1. tetragonal GaCo$_8$Ca$_4$KGe$_7$ [I4mm, tetragonal]: r2SCAN+rVV10 unit-cell volume (Z = 2) 754.7 Å³
2. trigonal Sn$_4$Rh [P3$_1$21, trigonal]: r2SCAN meta-GGA conventional cell volume 349.8 Å³, number of atoms in the cell 15, volume per atom 23.32 Å³
3. orthorhombic In$_2$AuPdRh [Cmmm, orthorhombic]: r2SCAN+rVV10 cell volume V 337.6 Å³, number of formula units Z 4
4. AgRa2ReO6 [Fm-3m]: HSE06 hybrid DFT unit cell volume 626.1 Å³, number of atoms in the cell 40
5. tetragonal ZnCuAgGeTe$_4$ [I-4, tetragonal]: r2SCAN+rVV10 conventional cell volume 453.6 Å³, number of formula units Z 2
6. rhombohedral Sn$_4$Ni$_2$Pt [R-3m, rhombohedral]: DFT (PBEsol) cell volume (hexagonal axes, Z = 3) 396.0 Å³
7. rhombohedral BiSbSe$_2$Te [R3m, rhombohedral]: PBE+D3(BJ) cell volume V (hexagonal axes) 432.1 Å³, number of atoms in the cell 15, volume per atom 28.80 Å³
8. Kr [Pm-3n]: HSE06+D3 cell volume (8 atoms) 462.7 Å³, volume per atom 57.84 Å³
9. hexagonal iron monostannide: r2SCAN meta-GGA cell volume 110.2 Å³, number of atoms in the cell 6
10. Ga2Al2BP5 [R3m]: GFN1-xTB (tight binding) conventional cell volume (hexagonal axes) 599.0 Å³, number of formula units Z 3
11. VCoPd3Ni3 [P-4m2]: MACE-MPA-0 (machine-learned potential) cell volume (Z = 1) 103.8 Å³
12. Y5Al3 [P63/mcm]: DFT (PBE) unit-cell volume (Z = 2) 438.2 Å³
13. tetragonal SnAg$_4$Se$_5$ [I4/m, tetragonal]: r2SCAN meta-GGA unit-cell volume (20 atoms) 435.6 Å³, volume per atom 21.78 Å³
14. Pd [Fm-3m]: DFT (PBE) volume of the unit cell (4 atoms) 61.14 Å³, volume per atom 15.28 Å³
15. monoclinic VCu$_2$LiSe$_3$S [Cm, monoclinic]: DFT-LDA volume of the conventional unit cell 338.2 Å³, number of formula units Z 2, volume per atom 21.14 Å³
16. Ta4NbW5 [Cmmm]: HSE06 hybrid DFT volume of the conventional unit cell 334.5 Å³, number of atoms in the cell 20
17. Hg₃STeSe [Cc]: PET-MAD-S 1.6 (machine-learned potential) unit cell volume 725.8 Å³, number of atoms in the cell 24, volume per atom 30.24 Å³
18. orthorhombic ZnBeO$_2$ [Pmn2$_1$, orthorhombic]: DFT-LDA volume of the conventional unit cell (8 atoms) 69.97 Å³
19. hexagonal SnSc$_3$P$_2$ [P6$_3$/mmc, hexagonal]: DFT-LDA conventional cell volume 234.8 Å³, number of atoms in the cell 12
20. orthorhombic C$_2$N$_2$Se [Cmce, orthorhombic]: r2SCAN+rVV10 unit cell volume (Z = 8) 806.5 Å³
21. KTl2Li3I3Br3 [Cm]: PET-MAD-S 1.6 (machine-learned potential) unit cell volume 747.2 Å³, number of formula units Z 2
22. trigonal Cd$_4$Mg$_2$Se$_5$Te [P3m1, trigonal]: HSE06 hybrid DFT unit cell volume (12 atoms) 350.1 Å³, volume per atom 29.18 Å³
23. cubic InCa [Pm-3m, cubic]: r2SCAN+rVV10 unit cell volume (2 atoms) 55.64 Å³, volume per atom 27.82 Å³
24. trigonal Au$_4$Ti$_3$C$_2$ [P-3m1, trigonal]: r2SCAN meta-GGA volume of the conventional unit cell 129.7 Å³, number of formula units Z 1, volume per atom 14.41 Å³
25. trigonal Ag$_3$Y$_2$La [P-3m1, trigonal]: r2SCAN meta-GGA cell volume V (Z = 1) 151.3 Å³, volume per atom 25.21 Å³
26. hexagonal Os$_2$Re$_2$P [P6$_3$/mmc, hexagonal]: DFT (PBE) volume of the conventional unit cell (Z = 2) 141.2 Å³
27. cubic Ir$_4$WMo$_3$Zr$_4$Hf$_4$ [P-43m, cubic]: r2SCAN+SOC volume of the conventional unit cell 283.1 Å³, number of formula units Z 1, volume per atom 17.69 Å³
28. monoclinic MoSnBaO$_6$ [P2$_1$/m, monoclinic]: r2SCAN meta-GGA unit cell volume (Z = 2) 317.7 Å³
29. tetragonal CoMg$_4$ [I4/m, tetragonal]: BEEF-vdW unit-cell volume (Z = 2) 187.9 Å³, volume per atom 18.79 Å³
30. wurtzite ammonium fluoride: optB86b-vdW cell volume (12 atoms) 123.0 Å³, volume per atom 10.25 Å³
31. fergusonite samarium orthoniobate: r2SCAN+D4 cell volume V 308.4 Å³, number of formula units Z 4
32. Mg2InN [R-3m]: r2SCAN+SOC conventional cell volume (hexagonal axes) 203.2 Å³, number of atoms in the cell 12